Cu2ZnGeTe2S2 (C2) | HSE06 + SOC | undoped Seebeck coefficient α at 600 K (scattering rate ∝ DOS): -658 uV/K | undoped Seebeck coefficient α at 900 K (scattering rate ∝ DOS): -456 uV/K
Cu2MgSiSe4 (I-42m) | DFT-r2SCAN | K_0: 66 GPa
Zr6AgSb2 (P-62m) | DFT-r2SCAN | imaginary dielectric function ε_2 (interband only) at 3 eV: 12 | imaginary dielectric function ε_2 (interband only) at 5 eV: 8.3
AgSeO3 (P2_1/m), two-dimensional structure, 1-layer slab | r²SCAN+D3(BJ) | energy of cleavage: 0.60 J/m2
C12H9O3PSe (R3c) | r²SCAN+rVV10 shifted to the HSE06 gap | long-wavelength limit of the optical refractive index n_∞: 1.84 | high-frequency dielectric constant: 3.39 | refractive index at 589 nm: 1.90 | long-wavelength birefringence: 0.022 | refractive-index anisotropy at 589 nm: 0.022 | Abbe number: 21
ordered AlAs0.25P0.75 (P3m1) | GW (G₀W₀@PBEsol) | calculated minimum direct energy gap: 2.826 eV
YTiBO5 (C2/c) | DFT-r2SCAN | m_e*: 1.70 m_e
TaNiIrAl (I-4m2) | DFT-r2SCAN | E_f: -0.65 eV/atom
BaMn3(PO4)3 (110) (Imma), outermost layer a half layer of Mn, subsurface O, from the bulk band edges | DFT-HSE06 | surface ionization energy: 6.27 eV
Ba2EuNbO6 (C2/c) | DFT-r2SCAN | K/μ: 2.88 | longitudinal acoustic velocity: 5.49 km s⁻¹ | transverse speed of sound: 2.68 km s⁻¹ | average elastic wave velocity v_m: 3.01 km s⁻¹ | T_Debye: 359 K | minimum lattice thermal conductivity κ_min: 0.97 W/mK
Zr5CuPb3 (11-22) (P6_3/mcm) | r²SCAN+rVV10 | electron work function: 3.88 eV
TiLi2 (P6/mmm) | DFT-PBEsol | elastic stiffness coefficient c13: 16.47 GPa | elastic stiffness coefficient c33: 94.83 GPa | elastic stiffness coefficient c44: 13.73 GPa | ħω_p (directional average): 4.410 eV | in-plane Drude plasma frequency: 3.455 eV | c-axis Drude plasma frequency: 5.872 eV
Pd2AuZn (P4/mmm) | PET-MAD-S 1.6 (machine-learned potential) | mean atomic volume: 15.2 Å³ per atom
In0.5Ga0.5As0.0625P0.9375/Zn0.6875Cd0.3125S0.625Se0.375 on Ge(110) | HSE06 + SOC (remark: this method failed a lab check: barrier for electrons) | conduction band offset ΔE_c (positive if lower in In0.5Ga0.5As0.0625P0.9375): -0.302 eV
MoRh2Cu (P2_1/m) | DFT-r2SCAN | mean atomic volume: 13.6 Å³ per atom
MgCo(OH)2Cl2 (P3m1) | r²SCAN+U+rVV10 shifted to the HSE06 gap | direct optical absorption onset E_onset at 1 μm⁻¹: 4.79 eV | calculated absorption edge offset above E_g: 0.22 eV | direct optical absorption onset E_onset at 10 μm⁻¹: 5.52 eV | direct optical absorption coefficient α at λ = 589 nm: 0.00 per μm | ideal solar cell efficiency for a 0.5 μm thick absorber with direct absorption only: 0.0 %
ordered Sr0.5Ca0.5IBr (C2/m) | r²SCAN+rVV10 shifted to the HSE06 gap | long-wavelength limit of the optical refractive index n_∞: 1.82 | high-frequency dielectric constant: 3.32 | refractive index at 589 nm: 1.86 | long-wavelength birefringence: 0.029 | refractive-index anisotropy at 589 nm: 0.032 | Abbe number: 28
lanthanum chloromolybdate (LaMoO4Cl) (C2/m) | DFT-r2SCAN | Bader volume averaged over La sites: 18.6 Å³ | Bader volume averaged over Mo sites: 11.2 Å³ | Bader volume averaged over O sites: 17.4 Å³ | Bader volume averaged over Cl sites: 33.3 Å³
GeSbF5 (P1) | r²SCAN+rVV10 | shear modulus: 9.0 GPa | Young's modulus E: 22.8 GPa | Poisson ratio (ν): 0.27 | mass density: 4.33 g/cm^3 | B: 16.3 GPa | universal anisotropy: 2.3
Ag5InTe6 (C2/m) | r²SCAN+rVV10 | minimum silver–tellurium bond distance d_min: 2.78 Å | minimum indium–tellurium bond distance d_min: 2.92 Å
B2 rhodium aluminide (Pm-3m), substitutional Sc on the Rh site, site fraction 1/16 | DFT-PBEsol | electronic DOS in a window of about ±0.4 eV centered on the Fermi energy: 0.371 states/eV per atom
K2CeMnO4 (P2/m) | r²SCAN+U | Curie–Weiss temperature: 5.2 K
Rb2Na3InI6 (C2/m) | r²SCAN+rVV10 | convex hull distance ΔE_hull: 28 meV per atom | cohesive energy of the solid: 2.73 eV/atom | mass density: 3.96 g/cm^3 | formation energy with SOC: -1.351 eV/atom
Mg3Sc (P6_3/mmc) | DFT-HSE06 | calculated electronic band gap: 0.00 eV